Formula; Space group; Theory; Result
Y3Ir2Si; Pnma, No. 62; r²SCAN; "dNN(Ir–Si) 2.34 Å; dNN(Y–Ir) 2.84 Å"
Rb2MnSe2; Ibam, No. 72; r2SCAN+rVV10; "dNN(Mn–Se) 2.54 Å; dNN(Rb–Se) 3.44 Å"
ZnIn6Sn2; C2/m, No. 12; r²SCAN; "dNN(Zn–Sn) 2.86 Å; dNN(Zn–In) 3.23 Å; dNN(In–Sn) 3.25 Å; closest In–In contact distance 3.26 Å"
Mg4MnTa3N8; R-3m, No. 166; r²SCAN; "dNN(Ta–N) 2.12 Å; dNN(Mg–N) 2.18 Å; dNN(Mn–N) 2.19 Å"
KAgMgF4; I4mm, No. 107; r²SCAN; "dNN(Mg–F) 1.95 Å; dNN(Ag–F) 2.41 Å; dNN(K–F) 2.47 Å"
MnInSn2Se4; P2/m, No. 10; r2SCAN+rVV10; "dNN(Mn–Se) 2.77 Å; dNN(In–Se) 2.88 Å; dNN(Sn–Se) 2.93 Å"
Rb5Au3O2; Pbam; r2SCAN+rVV10; "dNN(Au–O) 2.01 Å; dNN(Rb–O) 2.68 Å; dNN(Rb–Au) 3.41 Å"
Tl2NiRh3F12; R-3m, No. 166; r2SCAN+U; "dNN(Ni–F) 1.99 Å; dNN(Rh–F) 1.99 Å; dNN(Tl–F) 2.87 Å"
Y2RuB6; Pbam, No. 55; r²SCAN; "closest B–B contact distance 1.72 Å; dNN(Ru–B) 2.34 Å; dNN(Y–B) 2.60 Å"
Ba4CaHf3O12; Im-3m, No. 229; r²SCAN; "dNN(Hf–O) 2.01 Å; dNN(Ca–O) 2.23 Å; dNN(Ba–O) 3.00 Å"
Na6O(AsO4)Cl; F-43m, No. 216; r²SCAN; "dNN(As–O) 1.70 Å; dNN(Na–O) 2.23 Å; dNN(Na–Cl) 3.36 Å"
C6H10CdN4O8S2; P21/c, No. 14; r2SCAN+rVV10; dNN(Cd–N) 2.27 Å
Sc6CrO12; R-3, No. 148; r²SCAN; "dNN(Cr–O) 1.84 Å; dNN(Sc–O) 2.02 Å"
Cs2PdWSe4; Fddd, No. 70; r2SCAN+rVV10; "dNN(W–Se) 2.36 Å; dNN(Pd–Se) 2.52 Å; dNN(Cs–Se) 3.55 Å"
PaOSeCl; R3m, No. 160; r2SCAN+rVV10; "dNN(Pa–O) 2.22 Å; dNN(O–Cl) 2.86 Å; dNN(Pa–Se) 2.88 Å"
Li3AtCl2; Imm2, No. 44; r²SCAN; "dNN(Li–Cl) 2.37 Å; dNN(Li–At) 2.84 Å"
ZrW2O8; Pmn21; r²SCAN; "dNN(W–O) 1.71 Å; dNN(Zr–O) 2.04 Å"
Sr4SiAs4; P42/nmc; r2SCAN+rVV10; "dNN(Si–As) 2.39 Å; dNN(Sr–Si) 3.15 Å"
CoIn3; Pnma, No. 62; r²SCAN; dNN(Co–In) 2.67 Å
PaVO5; C2/c; r²SCAN; "dNN(V–O) 1.71 Å; dNN(Pa–O) 2.09 Å"
Zr2GaGe3; Amm2, No. 38; r²SCAN; "closest Ge–Ge contact distance 2.63 Å; dNN(Ga–Ge) 2.69 Å; dNN(Zr–Ge) 2.76 Å"
C17H12O3S; P21, No. 4; r2SCAN+rVV10; "dNN(H–O) 0.99 Å; dNN(C–H) 1.08 Å; dNN(C–O) 1.22 Å; closest C–C contact distance 1.36 Å; dNN(C–S) 1.76 Å"
C16H13Cl; P-1, No. 2; r2SCAN+rVV10; "dNN(C–H) 1.08 Å; closest C–C contact distance 1.33 Å; dNN(C–Cl) 1.74 Å"
ZnIn2Cl8; C2/m, No. 12; r2SCAN+rVV10; "dNN(Zn–Cl) 2.43 Å; dNN(In–Cl) 2.46 Å"
Hf3Tc2In; P4/mmm, No. 123; r²SCAN; "dNN(Hf–Tc) 2.76 Å; dNN(Hf–In) 3.07 Å"
Y3ScS6; P21/m; r²SCAN; "dNN(Sc–S) 2.54 Å; dNN(Y–S) 2.64 Å"
Rb3NpF8; I4/mmm; r²SCAN; "dNN(Np–F) 2.19 Å; dNN(Rb–F) 2.83 Å"
Sc3GaO; Cmcm, No. 63; r²SCAN; "dNN(Sc–O) 2.24 Å; dNN(Sc–Ga) 2.83 Å"
RuIrGaGe; F-43m, No. 216; r²SCAN; "dNN(Ir–Ga) 2.61 Å; dNN(Ru–Ga) 2.61 Å; dNN(Ru–Ge) 2.61 Å"
C10H6F3LiN6; P-1, No. 2; r2SCAN+rVV10; "dNN(C–H) 1.09 Å; dNN(C–N) 1.15 Å; dNN(C–F) 1.33 Å; dNN(Li–N) 1.99 Å"
Pu3Si2; P21/c; r²SCAN; "closest Si–Si contact distance 2.41 Å; dNN(Pu–Si) 2.98 Å"
Cs3PdCl6; P21/c, No. 14; r2SCAN+rVV10; "dNN(Pd–Cl) 2.34 Å; dNN(Cs–Cl) 3.22 Å"